DFT results

TlGaTe2 (I4/mcm) | GGA-PBE | unit cell volume 518.1 Å³ | number of formula units Z 4
orthorhombic CaBi2 (#63) | r2SCANh | unit cell volume (Z = 4) 372.7 Å³ | volume per atom 31.06 Å³
tetragonal AcSCl (#129) | r²SCAN | unit-cell volume 180.0 Å³ | number of formula units Z 2
rhombohedral KMnAsO4 (#148) | r²SCAN | volume of the conventional unit cell (hexagonal axes) 662.8 Å³ | number of atoms in the cell 42
trigonal CaMg2As2 (#164) | PET-MAD-S 1.6 (machine-learned potential) | unit cell volume 116.6 Å³ | number of atoms in the cell 5
K2Rb2SeTe (R3m) | MACE-MPA-0 (machine-learned potential) | cell volume (hexagonal axes, 18 atoms) 829.1 Å³
orthorhombic Sc7InAl24N32 (#35) | r2SCANh | unit-cell volume 1455 Å³ | number of formula units Z 2
orthorhombic RbAgCO3 (#73) | r²SCAN | cell volume V 753.6 Å³ | number of formula units Z 8 | volume per atom 15.70 Å³
trigonal Co2NiAl6 (#164) | vdW-DF-cx | cell volume V (Z = 1) 136.1 Å³
orthorhombic K3Na2AgTe3 (#38) | BEEF-vdW | conventional cell volume 609.2 Å³ | number of atoms in the cell 18
tetragonal ordered Ba0.5Sr0.5Cl2 (#123) | r²SCAN | cell volume V 184.2 Å³ | number of atoms in the cell 6
monoclinic AuInS2 (#12) | GGA-PBE | conventional cell volume (8 atoms) 168.1 Å³